## orthorhombic Ga2Se2Te (Immm)
WC results
formation energy per atom: -0.29 eV atom⁻¹

## triclinic BaLa8CoSi6O26 (P1)
r2SCAN+U results
formation energy per atom: -3.51 eV atom⁻¹

## tetragonal CaIrGa3 (I4mm)
PET-OMat-S (machine-learned potential) results
formation energy per atom: -0.47 eV atom⁻¹

## spinel cadmium iron oxide
LAK results
formation energy per atom: -1.69 eV atom⁻¹
lab value: formation enthalpy = -1069.8 kJ/mol

## Zr2NbMn2 (Immm)
DFT (PBEsol) results
formation energy per atom: -0.10 eV atom⁻¹

## CoRh5 (P2/m)
r2SCAN meta-GGA results
formation energy per atom: 0.02 eV atom⁻¹

## tetragonal Pd2Pt5Cu (I4/mmm)
r2SCAN meta-GGA results
formation energy per atom: -0.10 eV atom⁻¹

## rhombohedral YNi2Zn (R-3m)
r2SCAN-L results
formation energy per atom: -0.39 eV atom⁻¹